{"formula": "tin", "sg": "Pm-3n, No. 223", "xc": "OFR2", "cell volume V [Å³]": 216.1, "number of atoms in the cell": 8}